Computed values

Task: estimate the HSE06 result for trigonal CdHgZn2Te4 (space group P3m1).
Answer: unit cell volume 257.2 Å³, number of formula units Z 1 and volume per atom 32.15 Å³

Task: estimate the PBE+D3 result for monoclinic Cd3Bi2S2Cl8 (space group C2/m).
Answer: unit cell volume 804.7 Å³ and number of formula units Z 2

Task: estimate the rev-vdW-DF2 result for Cd3Hg5O8 (space group P1).
Answer: unit cell volume 240.0 Å³, number of atoms in the cell 16 and volume per atom 15.00 Å³

Task: estimate the r²SCAN result for ZrAuZnSn (space group Pmmm).
Answer: unit cell volume (4 atoms) 75.80 Å³ and volume per atom 18.95 Å³

Q: What does PW91 give for tetragonal CaMnBi2 (space group P4/nmm)?
A: The unit cell volume is 224.7 Å³ and the number of formula units Z is 2.

Task: estimate the LDA result for tetragonal Mg5Y (space group P4/mmm).
Answer: unit cell volume 136.8 Å³ and number of formula units Z 1

Task: estimate the PET-OMAD-S (machine-learned potential) result for tetragonal ZnHfO3 (space group I4/mcm).
Answer: unit cell volume 240.2 Å³, number of formula units Z 4 and volume per atom 12.01 Å³

Task: estimate the r²SCAN result for orthorhombic NaLiH4O2Cl2 (space group Cmcm).
Answer: unit cell volume (40 atoms) 499.9 Å³

Q: What does PET-MAD-S 1.6 (machine-learned potential) give for Cs2SrSn2S4 (space group C2/m)?
A: The unit cell volume is 585.7 Å³, the number of formula units Z is 2 and the volume per atom is 32.54 Å³.

Task: estimate the revTPSS result for B2 FeCo (space group Pm-3m).
Answer: unit cell volume 22.08 Å³, number of atoms in the cell 2 and volume per atom 11.04 Å³

Task: estimate the PBE result for AuCu3-type ScPd3.
Answer: unit cell volume (4 atoms) 64.42 Å³ and volume per atom 16.10 Å³

Q: What does r²SCAN give for monoclinic MnTaN2 (space group Cm)?
A: The unit cell volume is 82.72 Å³ and the number of atoms in the cell is 8.